First-principles data

alpha-Al2O3 (R-3c), N on O's site next to Zr on Al's site
functional: DFT (r2SCAN)
metastable transition level ε(2+/3+) measured from the VBM: -0.29 eV

c-BN, Si on the B site
functional: DFT (r2SCAN)
metastable transition level ε(0/1+) measured from the VBM: 5.07 eV
metastable transition level ε(1−/0) measured from the VBM: 5.12 eV

rutile GeO₂, vacancy–H complex (V(Ge)–Hᵢ)
functional: DFT (r2SCAN)
remark: v_Ge–H_i can rearrange into a lower defect
metastable transition level ε(2−/1−) measured from the VBM: 0.45 eV

monoclinic HfO₂, Ca–In complex (Ca(Hf)–In(Hf))
functional: hybrid DFT (HSE06)
metastable transition level ε(3−/2−) measured from the VBM: 1.23 eV
metastable transition level ε(3−/2−) measured down from the CBM: 4.46 eV

monoclinic Ga₂O₃, C–Ga complex (C(O)–Gaᵢ)
functional: hybrid DFT (HSE06)
metastable transition level ε(4+/5+) measured from the VBM: 1.88 eV
metastable transition level ε(4+/5+) measured down from the CBM: 2.30 eV
metastable transition level ε(3+/4+) measured from the VBM: 1.31 eV
metastable transition level ε(3+/4+) measured down from the CBM: 2.88 eV
metastable transition level ε(2+/3+) measured from the VBM: 2.18 eV
metastable transition level ε(2+/3+) measured down from the CBM: 2.01 eV

InGaZnO4 (P2/m), vacancy of O next to a vacancy of O, an ordered alloy
functional: hybrid DFT (HSE06)
remark: v_O–v_O(+4) may not be converged
metastable transition level ε(3+/4+) measured from the VBM: 2.23 eV
metastable transition level ε(3+/4+) measured down from the CBM: 0.76 eV

zircon-type O₄SiZr, F on the O site
functional: hybrid DFT (HSE06)
remark: the host may rearrange around F_O(-1)
metastable transition level ε(1−/0) measured from the VBM: 5.05 eV
metastable transition level ε(1−/0) measured down from the CBM: 1.40 eV

monoclinic ZrO2 (P21/c), Cl on O's site next to Hf on Zr's site
functional: hybrid DFT (HSE06)
metastable transition level ε(1+/2+) measured from the VBM: 0.37 eV
metastable transition level ε(1+/2+) measured down from the CBM: 4.83 eV